{"compound": "YGa3", "space_group": "Pm-3m", "method": "r2SCAN", "unit cell volume [Å³]": 76.57, "number of atoms in the cell": 4}
{"compound": "ScLuTe3", "space_group": "Cmc21", "method": "r²SCAN+rVV10", "volume of the conventional unit cell (20 atoms) [Å³]": 638.6}
{"compound": "Ni5AuSn2", "space_group": "Amm2", "method": "PBEsol", "unit cell volume [Å³]": 214.7, "number of atoms in the cell": 16}
{"compound": "TiTaC2", "space_group": "R-3m", "method": "r2SCAN", "conventional cell volume (hexagonal axes) [Å³]": 127.8, "number of formula units Z": 3}
{"compound": "Tb2Se3 (terbium(III) selenide)", "space_group": "Fddd", "method": "r²SCAN+rVV10", "volume of the unit cell [Å³]": 2301, "number of atoms in the cell": 80}
{"compound": "Ca2AuPd", "space_group": "P4/mmm", "method": "r2SCAN", "volume of the conventional unit cell (4 atoms) [Å³]": 90.17}
{"compound": "RbZnCO3F", "space_group": "P-6m2", "method": "PBE+D3", "volume of the conventional unit cell [Å³]": 96.59, "number of atoms in the cell": 7}
{"compound": "YSc4N5", "space_group": "Immm", "method": "PET-MAD-S 1.6 (machine-learned potential)", "volume of the conventional unit cell (Z = 2) [Å³]": 239.5, "volume per atom [Å³]": 11.97}
{"compound": "In2GeCl6", "space_group": "P-3m1", "method": "r²SCAN+rVV10", "volume of the conventional unit cell [Å³]": 226.3, "number of formula units Z": 1, "volume per atom [Å³]": 25.15}
{"compound": "CV2", "space_group": "P-3m1", "method": "PET-MAD-S 1.6 (machine-learned potential)", "conventional cell volume (3 atoms) [Å³]": 32.23}
{"compound": "NaTl-type LiIn", "method": "PBE", "unit cell volume (Z = 8) [Å³]": 328.5}
{"compound": "MgCdS2", "space_group": "Cm", "method": "PBEsol", "conventional cell volume [Å³]": 756.5, "number of formula units Z": 8}
{"compound": "Ba2CoB2O6", "space_group": "C2/m", "method": "MACE-MPA-0 (machine-learned potential)", "remark": "not the ground state", "conventional cell volume [Å³]": 302.2, "number of atoms in the cell": 22}
{"compound": "Mn2ReFeB4", "space_group": "Pm", "method": "PET-OMat-S (machine-learned potential)", "unit cell volume (Z = 1) [Å³]": 70.46}
{"compound": "ZrSiGeC", "space_group": "R3m", "method": "PET-OMAD-S (machine-learned potential)", "unit-cell volume (hexagonal axes) [Å³]": 219.9, "number of formula units Z": 3, "volume per atom [Å³]": 18.33}
{"compound": "NaTlF2", "space_group": "C2/c", "method": "r²SCAN+rVV10", "volume of the conventional unit cell (Z = 4) [Å³]": 273.3, "volume per atom [Å³]": 17.08}
{"compound": "Tl4GeS4", "space_group": "Cc", "method": "r²SCAN+rVV10", "unit cell volume [Å³]": 983.2, "number of atoms in the cell": 36}
{"compound": "Hf2ZrTiS8", "space_group": "P2/m", "method": "r²SCAN+rVV10", "unit cell volume (12 atoms) [Å³]": 261.1}
{"compound": "fcc palladium", "method": "r2SCAN", "volume of the unit cell (4 atoms) [Å³]": 59.93, "volume per atom [Å³]": 14.98}
{"compound": "LaSnO", "space_group": "P4/nmm", "method": "MACE-MPA-0 (machine-learned potential)", "cell volume (Z = 2) [Å³]": 138.4}
{"compound": "BaSrZnAs2", "space_group": "P3m1", "method": "PBEsol", "cell volume V (Z = 1) [Å³]": 142.1, "volume per atom [Å³]": 28.42}
{"compound": "BeB2O4", "space_group": "Cc", "method": "HSE06", "unit cell volume (Z = 8) [Å³]": 396.5}
{"compound": "C15 GdRh2", "method": "MACE-MPA-0 (a learned potential that was trained on PBE), at its own relaxed structure and not DFT's", "cell volume (24 atoms) [Å³]": 440.9}
{"compound": "Sc3InS6", "space_group": "R3", "method": "HSE06", "cell volume (hexagonal axes, 30 atoms) [Å³]": 641.6}
{"compound": "Ba6Bi3O2", "space_group": "I4/mmm", "method": "r²SCAN+rVV10", "cell volume (Z = 2) [Å³]": 798.2}
{"compound": "SrGa2O4 (strontium gallate)", "space_group": "P21/c", "method": "HSE06", "unit cell volume (Z = 8) [Å³]": 810.3, "volume per atom [Å³]": 14.47}
{"compound": "rock-salt cadmium oxide", "method": "r²SCANh", "cell volume V (Z = 4) [Å³]": 103.4}
{"compound": "Cd8SeTe7", "space_group": "P-4m2", "method": "r2SCAN", "conventional cell volume [Å³]": 550.3, "number of formula units Z": 1, "volume per atom [Å³]": 34.39}
{"compound": "WReCo2B2", "space_group": "Pmn21", "method": "r2SCAN", "volume of the unit cell (Z = 2) [Å³]": 119.0, "volume per atom [Å³]": 9.920}
{"compound": "Ru3Be", "space_group": "P63/mmc", "method": "r2SCAN", "cell volume V (8 atoms) [Å³]": 100.4}
{"compound": "CaY2Be3Si3", "space_group": "P-62m", "method": "r2SCAN", "unit cell volume [Å³]": 324.7, "number of atoms in the cell": 18, "volume per atom [Å³]": 18.04}
{"compound": "Li2HgSiSe4", "space_group": "I-42m", "method": "r²SCANh", "volume of the unit cell [Å³]": 382.2, "number of atoms in the cell": 16, "volume per atom [Å³]": 23.89}